Simulation summary

Mg<sub>2</sub>Rh<sub>4</sub>Zn<sub>2</sub>B in No. 139
functional: r2SCAN
real part of the relative permittivity at 633 nm: -5.0
imaginary part of the relative permittivity at 633 nm: 12

Y5Cu2Sb in I4/mcm
functional: r2SCAN
real part of the relative permittivity at 633 nm: -4.9
imaginary part of the relative permittivity at 633 nm: 13

K2Tl(CO3)2 in C2/m
functional: r2SCAN
real part of the relative permittivity at 633 nm: 2.1
imaginary part of the relative permittivity at 633 nm: 0.10

V<sub>4</sub>FeRu<sub>5</sub> in No. 123
functional: r2SCAN
real part of the relative permittivity at 633 nm: 12
imaginary part of the relative permittivity at 633 nm: 36

Sr2InGa2 in P4/mbm
functional: r2SCAN
real part of the relative permittivity at 633 nm: -4.9
imaginary part of the relative permittivity at 633 nm: 14

Nb2VW2Mo4 in C2/m
functional: r2SCAN
real part of the relative permittivity at 633 nm: -3.2
imaginary part of the relative permittivity at 633 nm: 27

Sr<sub>2</sub>Ir<sub>4</sub>Ge<sub>3</sub>Sb in No. 115
functional: r2SCAN
real part of the relative permittivity at 633 nm: -6.0
imaginary part of the relative permittivity at 633 nm: 16

NiRhPt<sub>2</sub> in No. 123
functional: r2SCAN
real part of the relative permittivity at 633 nm: -23
imaginary part of the relative permittivity at 633 nm: 26

CaPd<sub>6</sub>Au<sub>5</sub> in No. 71
functional: r2SCAN
real part of the relative permittivity at 633 nm: -4.5
imaginary part of the relative permittivity at 633 nm: 18

ScMgPt in Pnma
functional: r2SCAN
real part of the relative permittivity at 633 nm: -7.7
imaginary part of the relative permittivity at 633 nm: 17

CaScAuSn in F-43m
functional: r2SCAN
real part of the relative permittivity at 633 nm: 2.8
imaginary part of the relative permittivity at 633 nm: 13

Ca<sub>2</sub>PtSn<sub>3</sub> in No. 69
functional: r2SCAN
real part of the relative permittivity at 633 nm: 3.2
imaginary part of the relative permittivity at 633 nm: 25